Calculated properties

crystal; symmetry; functional; result
orthorhombic PtGe2 (101)/cubic InAs (110); -; r2SCAN+rVV10; shortest distance across 2.47 Å
La3Cu3Ga; Cmcm; r2SCAN meta-GGA; "electrons per atom (filled shells, La 5d) 2.3; band centre from the Fermi level (filled shells, La 5d) -1.81 eV; electrons per atom (filled shells, La 4f) 0.2; band centre from the Fermi level (filled shells, La 4f) -1.48 eV; electrons per atom (filled shells, Cu 3d) 9.7; band centre from the Fermi level (filled shells, Cu 3d) -3.27 eV"
Ti2CN; No. 123; r2SCAN meta-GGA; "spread of the superconducting gap over the Fermi surface in r2SCAN, with any correction for spin-orbit coupling 92 %; London penetration depth without defects 40 nm; coherence length without defects in r2SCAN, with any correction for spin-orbit coupling 236 nm; product of λ and the phonons' mean square energy in r2SCAN, with any correction for spin-orbit coupling 1204 meV²; logarithmic mean energy of the phonons that couple in r2SCAN, with any correction for spin-orbit coupling 40.4 meV"
NaCaMgFeSi4O12; No. 5; r2SCAN+U; volume 11 Å³/atom